- orthorhombic Be₂TeSe (space group No. 26), substitutional Sb impurity at the Te site: the study of a defect (r2SCAN+rVV10, along one configuration coordinate) acceptor-related photoluminescence bandwidth (room temperature) 0.36 eV, defect electron-phonon coupling strength (Huang-Rhys S) 7.0